First-principles data

* In₅Se in C2/m: DFT (r2SCAN) unit cell volume (12 atoms) 331.7 Å³
* AlGaO₈V₂ in C2/m: PET-OMAD-S (machine-learned potential) unit cell volume (24 atoms) 267.4 Å³
* MoNbS₈W₂ in P3m1: PBE+D3(BJ) volume of the conventional unit cell 211.6 Å³, number of atoms in the cell 12
* CuMo in P4/nmm: DFT-PBE volume of the conventional unit cell 56.81 Å³, number of atoms in the cell 4
* AsAuBrSb in R3m: PBE+D3(BJ) volume of the unit cell (hexagonal axes) 351.0 Å³, number of atoms in the cell 12
* Sc4Fe3Ru in Im-3m: hybrid DFT (HSE06) (remark: doubtful: the cell isn't fully relaxed) conventional cell volume 275.6 Å³, number of atoms in the cell 16, volume per atom 17.23 Å³
* ZrSiO4 in I41/amd: DFT-PBEsol unit-cell volume (Z = 4) 261.9 Å³
* Sr₂Zn₃ in P3̄m1: PET-OMat-S (machine-learned potential) conventional cell volume (5 atoms) 151.3 Å³